{"formula": "Mn2B", "sg": "I4/mcm", "xc": "PBEsol+DMFT", "linear specific heat coefficient γ [mJ/(mol K²)]": 7.395, "experimental value": "Mn2B (phase not stated): Sommerfeld coefficient = 13.761 mJ/(mol K²)"}
{"formula": "CaC6", "sg": "R-3m", "xc": "r2SCAN meta-GGA", "isochoric molar heat capacity at 50 K [J/(mol K)]": 11.2, "isochoric molar heat capacity at 100 K [J/(mol K)]": 26.6, "isochoric molar heat capacity at 200 K [J/(mol K)]": 58.1, "isochoric molar heat capacity at 298 K [J/(mol K)]": 82.6, "isochoric molar heat capacity at 600 K [J/(mol K)]": 130.2, "isochoric molar heat capacity at 1000 K [J/(mol K)]": 154.7}